DFT results

DFT-PBEsol predicts that MoW2SiC4 (space group P3m1, No. 156) has a volume of the unit cell of 95.65 Å³ and a number of atoms in the cell of 8.
r²SCAN+rVV10 gives the zinc molybdenum rhenium sulfide ZnMo2Re2S8 (space group Imm2, No. 44) a unit cell volume (26 atoms) of 448.2 Å³.
AM05 predicts that CaBiSbO6 (space group P312) has a cell volume of 128.3 Å³ and a number of atoms in the cell of 9.
Stillinger-Weber (force field) gives Zn4Cd4Se7Te (space group P3m1, No. 156) a unit cell volume of 411.5 Å³, a number of formula units Z of 1 and a volume per atom of 25.72 Å³.
DFT-PBEsol gives Ni3Ag3Sn2 intermetallic (space group P4mm, No. 99) a cell volume of 121.8 Å³ and a number of atoms in the cell of 8.
DFT (r2SCAN) gives ScMg2Ni intermetallic (space group Cmcm, No. 63) a unit cell volume of 303.7 Å³ and a number of formula units Z of 4.
SevenNet-l3i5 (machine-learned potential) predicts that PdAg2SiO4 (space group I-4m2, No. 119) has a conventional cell volume of 194.6 Å³ and a number of formula units Z of 2.
r²SCAN+rVV10 gives the iridium tungsten telluride IrWTe4 (space group Cm, No. 8) a cell volume V (Z = 2) of 317.8 Å³ and a volume per atom of 26.48 Å³.
PBE+U predicts that Eu2NiIn8 intermetallic (space group P4/mmm, No. 123) has a unit-cell volume (Z = 1) of 277.5 Å³.
r²SCAN+rVV10 predicts that Be2SeS (space group P-4m2, No. 115) has a cell volume of 62.60 Å³, a number of formula units Z of 1 and a volume per atom of 15.65 Å³.
EAM (force field) predicts that TaW7 (space group P-4m2) has a volume of the unit cell (8 atoms) of 134.5 Å³ and a volume per atom of 16.81 Å³.
PET-MAD-S 1.6 (machine-learned potential) gives Rb3SbF6 (space group R3, No. 146) a cell volume (hexagonal axes, Z = 3) of 616.3 Å³ and a volume per atom of 20.54 Å³.
HSEsol gives Bi4Ca12Na3Se3Br9 (space group Pm-3n, No. 223) a volume of the unit cell of 1848 Å³ and a number of atoms in the cell of 62.
DFT-PBE gives the tantalum niobium carbide Ta2NbC3 (space group Pmc2_1, No. 26) a unit cell volume of 145.5 Å³, a number of atoms in the cell of 12 and a volume per atom of 12.13 Å³.
DFT (r2SCAN) gives the erbium gallium sulfide Er3GaS6 (space group Cmc2_1, No. 36) a unit cell volume of 888.8 Å³ and a number of formula units Z of 4.
SCAN+rVV10 gives the hafnium indium nitride Hf2InN2 (space group P2/m, No. 10) a cell volume V of 161.1 Å³ and a number of formula units Z of 2.
DFT-PBEsol predicts that chalcopyrite AlGaP2 has a volume of the conventional unit cell of 324.8 Å³ and a number of formula units Z of 4.
BEEF-vdW predicts that Ag2PtCu4Al3 intermetallic (space group P3m1, No. 156) has a conventional cell volume of 166.6 Å³ and a number of atoms in the cell of 10.
HSE06+D3(BJ) predicts that ZnSb2Te (space group R3m) has a unit-cell volume (hexagonal axes, Z = 3) of 351.8 Å³ and a volume per atom of 29.32 Å³.
HSE12s+SOC predicts that ZrSi3CGe3 (space group R3m) has a unit cell volume (hexagonal axes) of 476.0 Å³ and a number of formula units Z of 3.
DFT (r2SCAN) gives K2AuO (space group Pnnm) a cell volume (Z = 4) of 379.5 Å³.
GFN1-xTB (tight binding) predicts that hexagonal BN has a cell volume V (Z = 2) of 37.28 Å³.
r²SCAN+U+rVV10 gives the chromium titanium bromide CrTiBr6 (space group C2/c, No. 15) a cell volume V of 889.9 Å³ and a number of atoms in the cell of 32.
DFT-PBE predicts that Er2Fe2CoCu (space group Amm2) has a volume of the conventional unit cell of 377.3 Å³, a number of formula units Z of 4 and a volume per atom of 15.72 Å³.
CHGNet 0.3.0 (machine-learned potential) gives the gadolinium chromium oxide Gd2CrO6 (space group I-42m, No. 121) a unit cell volume (Z = 2) of 259.2 Å³ and a volume per atom of 14.40 Å³.
rVV10 gives the tin oxide SnO (space group F-43m, No. 216) a unit cell volume (8 atoms) of 165.9 Å³.
r²SCAN+D3(BJ)-ATM gives SnSSe (space group C2/m, No. 12) a volume of the unit cell of 599.1 Å³ and a number of atoms in the cell of 24.
DFT-PBEsol gives Ta3Ru4Al (space group P4/mmm) a unit cell volume of 119.4 Å³, a number of atoms in the cell of 8 and a volume per atom of 14.93 Å³.
DFT-PBE predicts that ZrTiGa intermetallic (space group P6_3/mmc, No. 194) has a unit cell volume (6 atoms) of 110.2 Å³ and a volume per atom of 18.36 Å³.
r²SCAN+rVV10 predicts that the scandium bismuth iron oxide ScBi2FeO6 (space group R3, No. 146) (remark: not the ground state) has a unit-cell volume (hexagonal axes, Z = 3) of 388.4 Å³.
DFT (r2SCAN) gives the gallium niobium oxide GaNbO3 (space group P-1, No. 2) a cell volume V of 216.4 Å³ and a number of formula units Z of 4.
DFT (r2SCAN) gives the strontium indium aluminum sulfide SrInAlS4 (space group P4/nbm, No. 125) a cell volume V (14 atoms) of 358.0 Å³.